HfNi3Zn9 (space group C2/m) | r2SCAN meta-GGA | ε1 at 633 nm: -5.0 | imaginary relative permittivity (2nk) at 633 nm: 18
Sc5Ni4Au (space group P4/mmm) | r2SCAN meta-GGA | ε1 at 633 nm: -1.0 | imaginary relative permittivity (2nk) at 633 nm: 6.4
AuB₄Pd₁₂ (space group Im3̄) | r2SCAN meta-GGA | ε1 at 633 nm: -3.1 | imaginary relative permittivity (2nk) at 633 nm: 22
GaZn₂Zr₃ (space group Cmmm) | r2SCAN meta-GGA | ε1 at 633 nm: 1.9 | imaginary relative permittivity (2nk) at 633 nm: 18
Al₃Ni₂Y (space group Cmcm) | r2SCAN meta-GGA | ε1 at 633 nm: 2.6 | imaginary relative permittivity (2nk) at 633 nm: 14
Ge₃PtSc₃ (space group C2/m) | r2SCAN meta-GGA | ε1 at 633 nm: 4.6 | imaginary relative permittivity (2nk) at 633 nm: 15
Ag₂Sr₃ (space group P4/mbm) | r2SCAN meta-GGA | ε1 at 633 nm: -8.0 | imaginary relative permittivity (2nk) at 633 nm: 7.8
Mg₃Pd₇ (space group C2/m) | r2SCAN meta-GGA | ε1 at 633 nm: -6.6 | imaginary relative permittivity (2nk) at 633 nm: 21
S₂Ta₃ (space group I4/mmm) | r²SCAN+rVV10 | ε1 at 633 nm: -4.9 | imaginary relative permittivity (2nk) at 633 nm: 17
SrIrZn3 (space group C2/m) | r2SCAN meta-GGA | ε1 at 633 nm: -2.3 | imaginary relative permittivity (2nk) at 633 nm: 16
Ru₂SiZn (space group Cmcm) | r2SCAN meta-GGA | ε1 at 633 nm: -1.3 | imaginary relative permittivity (2nk) at 633 nm: 25
PtRuTi₂ (space group Cmcm) | r2SCAN meta-GGA | ε1 at 633 nm: 5.1 | imaginary relative permittivity (2nk) at 633 nm: 24
Co₂InSc₃ (space group P4/mmm) | r2SCAN meta-GGA | ε1 at 633 nm: 9.0 | imaginary relative permittivity (2nk) at 633 nm: 17
IrLaNiY (space group Amm2) | r2SCAN meta-GGA | ε1 at 633 nm: 0.34 | imaginary relative permittivity (2nk) at 633 nm: 24
La2HfCo (space group Pnma) | r2SCAN meta-GGA | ε1 at 633 nm: -6.4 | imaginary relative permittivity (2nk) at 633 nm: 24
CuGa₃Y₂ (space group Fmmm) | r2SCAN meta-GGA | ε1 at 633 nm: -4.2 | imaginary relative permittivity (2nk) at 633 nm: 13
InMgSc (space group P3m1) | r2SCAN meta-GGA | ε1 at 633 nm: 0.22 | imaginary relative permittivity (2nk) at 633 nm: 22
Sr2Zn4Ge3Si (space group P-4m2) | r2SCAN meta-GGA | ε1 at 633 nm: 14 | imaginary relative permittivity (2nk) at 633 nm: 16
Au₆GaSr (space group R3̄m) | r2SCAN meta-GGA | ε1 at 633 nm: -8.0 | imaginary relative permittivity (2nk) at 633 nm: 17
HfPd₆Y (space group P4/mmm) | r2SCAN meta-GGA | ε1 at 633 nm: 31 | imaginary relative permittivity (2nk) at 633 nm: 25
AlPt₃Ti (space group C2/c) | r2SCAN meta-GGA | ε1 at 633 nm: 3.3 | imaginary relative permittivity (2nk) at 633 nm: 27
AlGa₁₂Zn₇ (space group R3̄) | r2SCAN meta-GGA | ε1 at 633 nm: -41 | imaginary relative permittivity (2nk) at 633 nm: 31
Al5Ge (space group Cmmm) | r2SCAN meta-GGA | ε1 at 633 nm: -61 | imaginary relative permittivity (2nk) at 633 nm: 34
Al₄Ga₃Zn₂ (space group C2/m) | r2SCAN meta-GGA | ε1 at 633 nm: -56 | imaginary relative permittivity (2nk) at 633 nm: 31